Computed values

| Crystal | Symmetry | Method | Unit cell volume (Z = 2) [Å³] |
|---|---|---|---|
| TaNbO5 | I4mm | PBEsol | 263.4 |